Computed values

According to DFT (r2SCAN), NaRu2O4 [Pnma] has a minimum Ru–O interatomic distance of 1.97 angstrom and a minimum Na–O interatomic distance of 2.37 angstrom.

According to r²SCAN+U, CsSrUCl6 [P-31c] has a minimum U–Cl interatomic distance of 2.78 angstrom, a minimum Sr–Cl interatomic distance of 2.90 angstrom and a minimum Cs–Cl interatomic distance of 3.52 angstrom.

According to DFT (r2SCAN), Sr2InNbO6 [Fm-3m] has a minimum Nb–O interatomic distance of 1.97 angstrom, a minimum In–O interatomic distance of 2.12 angstrom and a minimum Sr–O interatomic distance of 2.89 angstrom.

According to r²SCAN+rVV10, La5PS4 [I4/mmm] has a minimum La–S interatomic distance of 2.93 angstrom and a minimum La–P interatomic distance of 2.95 angstrom.

At the DFT (r2SCAN) level, TeO2 [Ima2] shows a minimum Te–O interatomic distance of 1.86 angstrom.

At the DFT (r2SCAN) level, Zr2Mo4Zn3C3 [C2/c] shows a minimum Mo–C interatomic distance of 2.06 angstrom, a minimum Zr–C interatomic distance of 2.33 angstrom and a closest Zn–Zn contact distance of 2.67 angstrom.

According to r²SCAN+U, Y4MgMn3O12 [P-1] has a minimum Mn–O interatomic distance of 1.90 angstrom, a minimum Mg–O interatomic distance of 2.03 angstrom and a minimum Y–O interatomic distance of 2.23 angstrom.

At the DFT (r2SCAN) level, Pr3BiO6 [R-3] shows a minimum Bi–O interatomic distance of 2.36 angstrom and a minimum Pr–O interatomic distance of 2.36 angstrom.

According to r²SCAN+U, Sr2CaCu3O6 [P4/mmm] has a minimum Cu–O interatomic distance of 1.79 angstrom, a minimum Ca–O interatomic distance of 2.44 angstrom and a minimum Sr–O interatomic distance of 2.67 angstrom.

According to DFT (r2SCAN), U3O8(OH)2 [P-1] has a minimum O–H interatomic distance of 0.98 angstrom and a minimum U–O interatomic distance of 1.79 angstrom.

At the r²SCAN+rVV10 level, Cs2TlPbBr6 [P21/c] shows a minimum Pb–Br interatomic distance of 2.93 angstrom, a minimum Tl–Br interatomic distance of 2.94 angstrom and a minimum Cs–Br interatomic distance of 3.66 angstrom.

At the DFT (r2SCAN) level, CaCu2Ga2 [I4/mmm] shows a minimum Cu–Ga interatomic distance of 2.42 angstrom and a minimum Ca–Cu interatomic distance of 3.25 angstrom.

At the r²SCAN+rVV10 level, TiTaBi [P4/nmm] shows a minimum Ti–Ta interatomic distance of 2.82 angstrom and a minimum Ti–Bi interatomic distance of 3.00 angstrom.

According to DFT (r2SCAN), Sr2GaSi3 [Fmmm] has a closest Si–Si contact distance of 2.35 angstrom, a minimum Ga–Si interatomic distance of 2.40 angstrom, a minimum Sr–Si interatomic distance of 3.32 angstrom and a minimum Sr–Ga interatomic distance of 3.35 angstrom.

According to DFT (r2SCAN), La5YN6 [C2/m] has a minimum Y–N interatomic distance of 2.53 angstrom and a minimum La–N interatomic distance of 2.58 angstrom.

At the DFT (r2SCAN) level, Fe3NiAl4 [P4/mmm] shows a minimum Ni–Al interatomic distance of 2.47 angstrom and a minimum Fe–Al interatomic distance of 2.62 angstrom.

At the r²SCAN+rVV10 level, In2Pa2Se5 [Cmce] shows a minimum Pa–Se interatomic distance of 2.87 angstrom and a minimum In–Se interatomic distance of 3.18 angstrom.

At the DFT (r2SCAN) level, YPd4In [F-43m] shows a closest Pd–Pd contact distance of 2.66 angstrom, a minimum Pd–In interatomic distance of 3.13 angstrom and a minimum Y–Pd interatomic distance of 3.13 angstrom.

At the r²SCAN+rVV10 level, Tl3Tb2YS6 [C2/m] shows a minimum Tb–S interatomic distance of 2.75 angstrom, a minimum Y–S interatomic distance of 2.75 angstrom and a minimum Tl–S interatomic distance of 3.21 angstrom.

According to DFT (r2SCAN), Y3Pt2 [R-3] has a minimum Y–Pt interatomic distance of 2.87 angstrom.

At the r²SCAN+rVV10 level, PbNpBr6 [R-3] shows a minimum Np–Br interatomic distance of 2.76 angstrom and a minimum Pb–Br interatomic distance of 3.02 angstrom.

According to r²SCAN+rVV10, Na4ZnBr6 [Cc] has a minimum Zn–Br interatomic distance of 2.37 angstrom and a minimum Na–Br interatomic distance of 2.78 angstrom.

At the DFT (r2SCAN) level, Ca3Zn9Si2 [Immm] shows a minimum Zn–Si interatomic distance of 2.51 angstrom, a closest Zn–Zn contact distance of 2.57 angstrom and a minimum Ca–Zn interatomic distance of 3.04 angstrom.

At the DFT (r2SCAN) level, NaC2O2 [P21/c] shows a minimum C–O interatomic distance of 1.25 angstrom and a minimum Na–O interatomic distance of 2.32 angstrom.

At the r²SCAN+rVV10 level, Rb2BaUSe4 [P2/m] shows a minimum U–Se interatomic distance of 2.80 angstrom, a minimum Ba–Se interatomic distance of 3.21 angstrom and a minimum Rb–Se interatomic distance of 3.36 angstrom.

According to DFT (r2SCAN), Li4Y3ScS8 [R-3m] has a minimum Sc–S interatomic distance of 2.63 angstrom, a minimum Li–S interatomic distance of 2.69 angstrom and a minimum Y–S interatomic distance of 2.71 angstrom.

According to DFT (r2SCAN), Pd5Zn2 [C2/c] has a minimum Pd–Zn interatomic distance of 2.59 angstrom.

According to DFT (r2SCAN), NbVCo2Si2 [Pm] has a minimum Co–Si interatomic distance of 2.29 angstrom, a minimum V–Co interatomic distance of 2.31 angstrom and a minimum Nb–Co interatomic distance of 2.40 angstrom.

According to DFT (r2SCAN), Ti4NbIr3 [Pmmm] has a minimum Ti–Ir interatomic distance of 2.65 angstrom and a minimum Ti–Nb interatomic distance of 2.70 angstrom.

At the DFT (r2SCAN) level, BaCaPdSi3 [Fmmm] shows a minimum Pd–Si interatomic distance of 2.34 angstrom, a closest Si–Si contact distance of 2.37 angstrom, a minimum Ca–Si interatomic distance of 3.31 angstrom and a minimum Ba–Pd interatomic distance of 3.35 angstrom.

According to DFT (r2SCAN), NaSr2IO6 [P21/c] has a minimum I–O interatomic distance of 1.88 angstrom, a minimum Na–O interatomic distance of 2.28 angstrom and a minimum Sr–O interatomic distance of 2.54 angstrom.

At the r²SCAN+rVV10 level, Ba4Bi2O [P21/m] shows a minimum Ba–O interatomic distance of 2.42 angstrom and a minimum Ba–Bi interatomic distance of 3.45 angstrom.